Simulation summary

Crystal; Symmetry; Case; Method; Result
K2CuZnSb2; #187; (11-22) facet; r2SCAN+rVV10; surface formation energy 0.52 J m-2
TiNi4Ir; #216; 193Ir nuclear gamma resonance (NGR) spectrum; r2SCAN; "Ir isomer shift δ (vs. Ir metal) 0.40 mm/s; quadrupole splitting ΔEQ of Ir 0.00 mm/s"
Zn3Se2Te; #156; Br atom occupying a Se lattice site (site 1 of 2), 1 in 8; PET-OMat-S (machine-learned potential); substitution energy E_sub 0.74 eV
Cr5MoSi2; P-4m2; -; MACE-MPA-0 (machine-learned potential); cell volume per atom 12.0 Å3/atom
Si2GeSn; #8; -; rMS-RPBEl; "N(E) within ~0.2 eV of EF 0.337 states/eV per atom; Fermi velocity averaged over the Fermi surface 9.075 10⁵ m/s"
HgTl6; #148; -; r2SCAN+rVV10; ΔEf 0.02 eV per atom
BiScO3; #15; (111) facet; HSE06, as a correction to r2SCAN; "surface electron affinity χ calculated with HSE06 2.01 eV; surface HSE06 ionization potential 6.01 eV"
CsRb2SbCl6; #146; -; HSE06; "calculated smallest direct gap 4.54 eV; calculated fundamental gap including spin–orbit effects 4.23 eV; calculated Eg^dir (with SOC) 4.23 eV"
K4ThO4; #12; (001) facet; r2SCAN+rVV10; "surface semilocal EA 0.02 eV; surface ionization energy (IE) calculated with a semilocal XC functional 1.61 eV"
Mg3Ag2In; #123; -; r2SCAN; "elastic shear modulus 20.0 GPa; Young's modulus (Y) 53.9 GPa; ν 0.35; ρ_calc 5.72 g/cc; B 58.6 GPa; universal anisotropy index A^U 4.2"
BaPdAsO6; #149; -; r2SCAN; B0 106 GPa
Ac2Mg6Si3; #189; -; r2SCAN; "position of the reflectivity dip 460 nm; reflectivity at the dip 55 %"